Computed values

Crystal  Space group  Method  E_form [eV/atom]
Al₄BAs₃Sb₂  Cm, No. 8  r2SCAN  -0.3
Cs4CaMn3Cl12  Im-3m  r2SCAN+U+rVV10  -2.1